We ran r2SCAN+U+rVV10 on In2Cr3F8 (space group P-1, triclinic) and found that its CV,m at 50 K is 86 J/(mol K), its CV,m at 100 K is 164 J/(mol K), its CV,m at 200 K is 248 J/(mol K), its CV,m at 298 K is 283 J/(mol K), its CV,m at 600 K is 313 J/(mol K) and its CV,m at 1000 K is 320 J/(mol K).
We ran r2SCAN+rVV10 on copper(II) bromide (CuBr2) (space group C2/m, monoclinic) and found that its CV,m at 50 K is 35.1 J/(mol K), its CV,m at 100 K is 56.4 J/(mol K), its CV,m at 200 K is 69.0 J/(mol K), its CV,m at 298 K is 72.0 J/(mol K), its CV,m at 600 K is 74.1 J/(mol K) and its CV,m at 1000 K is 74.7 J/(mol K). When it is measured, the heat capacity is 18.102 cal/(mol K) (298 K).
We ran r2SCAN+rVV10 on CsHoSiS4 (space group P212121, orthorhombic) and found that its CV,m at 50 K is 51.8 J/(mol K), its CV,m at 100 K is 95.9 J/(mol K), its CV,m at 200 K is 137.2 J/(mol K), its CV,m at 298 K is 154.0 J/(mol K), its CV,m at 600 K is 168.7 J/(mol K) and its CV,m at 1000 K is 172.2 J/(mol K).
We ran r2SCAN+rVV10 on Sr2NI (space group R-3m) and found that its CV,m at 50 K is 37.2 J/(mol K), its CV,m at 100 K is 67.2 J/(mol K), its CV,m at 200 K is 87.6 J/(mol K), its CV,m at 298 K is 93.6 J/(mol K), its CV,m at 600 K is 98.0 J/(mol K) and its CV,m at 1000 K is 99.2 J/(mol K).